Computed values

1. zinc-blende ZnS in F-43m, +3% uniaxial strain along [001]: TASK me* 0.24 m_e [observed: unstrained ZnS (cubic, F-43m): electron mass = 0.34 m_e]
2. RbBiS2 (rubidium bismuth sulfide) in R-3m: DFT-PBE me* 0.25 m_e
3. diamond (C), +2% biaxial strain in the (001) plane: DFT-PBEsol me* 0.39 m_e [observed: unstrained C (diamond, Fd-3m): electron mass = 0.386 m_e (single crystal, conductivity, time-resolved cyclotron resonance)]
4. AlGaAs2 (aluminum gallium arsenide) in P3m1, 3 + 3 superlattice: GLLB-SC me* 0.12 m_e
5. T2-Al2MgC2 in P-3m1, at 4 GPa: PW91 me* 0.36 m_e
6. BeZnS2 (beryllium zinc sulfide) in P-4m2, -0.5% uniaxial strain along [100]: PW91 me* 0.41 m_e
7. Al2SeS in P-6m2: PBE+D3(BJ) me* 0.81 m_e
8. Sr6GaN5 (strontium gallium nitride) in P6_3/mcm: DFT-PBEsol (remark: doubtful: the gap is so narrow that the bands may be inverted) me* 0.29 m_e
9. TlReO4 (thallium rhenium oxide) in I4_1/a: r2SCAN+rVV10 me* 1.35 m_e
10. Cd2SSe in P-4m2, +2% uniaxial strain along [001], other dimensions held: rev-vdW-DF2 me* 0.06 m_e
11. In2GaAl3N6 (indium gallium aluminum nitride) in Cm: DFT-PBEsol me* 0.19 m_e
12. vacancy-ordered double perovskite Cs2SnCl6 in Fm-3m, at 1.5 GPa: DFT-PBEsol me* 0.45 m_e
13. YScInN3 (yttrium scandium indium nitride) in P3m1: DFT-PBEsol me* 0.46 m_e
14. 2H-SiC in P63mc, +1.5% shear strain between [0001] and [11-20]: GFN1-xTB (tight binding) me* 0.55 m_e [observed: unstrained SiC (phase not stated): electron mass = 0.6 m_e (mean value)]
15. Li2ZrN2 in P-3m1, +0.8% biaxial strain in the (0001) plane: DFT-PBEsol me* 0.75 m_e
16. CdZnS2 (cadmium zinc sulfide) in P3m1: DFT-PBEsol me* 0.14 m_e